Simulation summary

We ran HSE06 on AlAs2Fr2Li (No. 72) and found that its computed least direct gap is 1.83 eV, its computed band gap with spin-orbit coupling is 1.68 eV and its computed least direct gap with spin-orbit coupling is 1.68 eV. When Ac3CrGa2O9 (No. 164) is calculated with HSE06, the computed least direct gap is 4.63 eV and the computed band gap with spin-orbit coupling is 4.61 eV. We ran r²SCAN+rVV10 on C20H10Cl6O2 (No. 2) and found that its computed least direct gap is 1.74 eV. When CaCrFKO4 (No. 15) is calculated with HSE06, the computed least direct gap is 4.46 eV. When Ce4H4N5Th (No. 82) is calculated with HSE06, the computed least direct gap is 0.45 eV and the computed band gap with spin-orbit coupling is 0.30 eV.